Compound & Space group & Theory & Result \\
\hline
TiAtCl2 & Amm2 & r2SCAN+U+rVV10 & conventional cell volume 506.7 Å³; number of atoms in the cell 16 \\
cubic ZnS & - & GGA-PBEsol & unit cell volume 153.7 Å³; number of formula units Z 4 \\
Zr3Al3C5 & P63/mmc, no. 194 & PET-OMat-S (machine-learned potential) & volume of the conventional unit cell 270.3 Å³; number of atoms in the cell 22 \\
Tl3Zn2CrF9 & C2/m & r2SCAN+U & unit cell volume 432.6 Å³; number of atoms in the cell 30; volume per atom 14.42 Å³ \\
Ca2NpTcN5 & Cmc21, no. 36 & r²SCAN & unit cell volume 491.4 Å³; number of formula units Z 4 \\
TaPtGa & F-43m, no. 216 & GGA-PBEsol & unit cell volume 214.9 Å³; number of formula units Z 4; volume per atom 17.91 Å³ \\
Hf3Zr2 & C2/m, no. 12 & GGA-PBE & volume of the conventional unit cell 457.7 Å³; number of formula units Z 4; volume per atom 22.88 Å³ \\
wurtzite BP & - & AM05 & volume of the conventional unit cell (4 atoms) 46.04 Å³ \\
ordered GaAs0.75P0.25 & P-43m, no. 215 & GGA-PBEsol & cell volume (8 atoms) 176.0 Å³ \\
CsRb2SbBr6 & P21/c, no. 14 & r2SCAN+rVV10 & unit cell volume 785.2 Å³; number of formula units Z 2 \\
CaMgAsH & P4/nmm, no. 129 & TPSSh & cell volume 146.9 Å³; number of formula units Z 2; volume per atom 18.37 Å³ \\
PtSb2 & Fm-3m, no. 225 & rev-vdW-DF2 & cell volume V (12 atoms) 298.2 Å³; volume per atom 24.85 Å³ \\
In2Al5GaSe4S4 & Cm, no. 8 & PET-OMAD-S+D3(BJ) (machine-learned potential) & unit cell volume (32 atoms) 725.1 Å³; volume per atom 22.66 Å³ \\
K2GeF2Cl4 & I4/mmm, no. 139 & GGA-PBEsol & unit cell volume 415.3 Å³; number of atoms in the cell 18 \\
LiCuS & P63/mmc, no. 194 & SCAN & conventional cell volume (Z = 2) 87.99 Å³; volume per atom 14.67 Å³ \\
PbB2CGe & Ima2, no. 46 & MACE-MPA-0 (machine-learned potential) & unit cell volume 318.5 Å³; number of atoms in the cell 20; volume per atom 15.93 Å³ \\
PdBe2 & P63/mmc & r²SCAN & unit cell volume (12 atoms) 119.6 Å³ \\
RuNbN2 & P3m1, no. 156 & GGA-PBE & volume of the conventional unit cell (4 atoms) 50.41 Å³; volume per atom 12.60 Å³ \\
CsPrO2 & P63/mmc & r²SCAN & unit cell volume (Z = 2) 165.2 Å³ \\
rutile NbO2 & P42/mnm & PET-OMat-S (machine-learned potential) & volume of the unit cell (Z = 2) 73.70 Å³ \\
YAg(SO4)2 & R-3, no. 148 & r²SCAN & volume of the unit cell (hexagonal axes, 36 atoms) 464.8 Å³ \\
AlMoN2 & P-3m1, no. 164 & GGA-PBEsol & conventional cell volume 36.39 Å³; number of atoms in the cell 4 \\
NaCl-type HfC & - & optB88-vdW & unit-cell volume (Z = 4) 100.0 Å³ \\
In3(BF4)F2 & Cmcm & r2SCAN+rVV10 & unit cell volume 744.8 Å³; number of atoms in the cell 40 \\
Ta5Au & Cmmm, no. 65 & SevenNet-l3i5 (machine-learned potential) & unit cell volume 219.0 Å³; number of formula units Z 2; volume per atom 18.25 Å³ \\
Y2NiAg & Amm2, no. 38 & r²SCAN & volume of the unit cell 178.8 Å³; number of formula units Z 2 \\
LaAg5Se4 & C2/m, no. 12 & SG4 & unit cell volume (Z = 2) 462.8 Å³ \\
Th2P2Te & P-3m1 & r2SCAN+rVV10 & unit cell volume 146.1 Å³; number of formula units Z 1; volume per atom 29.21 Å³ \\
In4N3As & Cm, no. 8 & GFN1-xTB (tight binding) & unit cell volume (16 atoms) 310.0 Å³; volume per atom 19.37 Å³ \\
Fe6AlSi & P-6m2, no. 187 & PET-OMat-S (machine-learned potential) & cell volume V (8 atoms) 93.44 Å³ \\
LiAlPI & R3m, no. 160 & GGA-PBE & volume of the conventional unit cell (hexagonal axes) 337.4 Å³; number of atoms in the cell 12 \\
Mn3Fe3Si2B & P-62m, no. 189 & r²SCAN & cell volume (9 atoms) 102.9 Å³ \\